Simulation summary

- InAgCa$_{3}$ (Cmcm, no. 63): r2SCAN elastic stiffness constant C$_{44}$ 23.2 GPa, elastic stiffness constant C$_{55}$ 10.7 GPa, elastic stiffness constant C$_{66}$ 24.5 GPa